Calculated properties

| Formula | Symmetry | Case | Theory | Frequency of the lowest Γ-point optical mode (negative values denote imaginary frequencies) [cm⁻¹] |
|---|---|---|---|---|
| CaZrHf2O7 | C2 | +2% biaxial strain in the (001) plane | r2SCAN meta-GGA | 61.41 |